Calculated properties

the barium copper plutonium oxide BaCuPuO5 [C2/c] was studied in r2SCAN+U, where its ΔE_hull equals 163 meV atom⁻¹ and its crystal density equals 7.07 g/cm^3.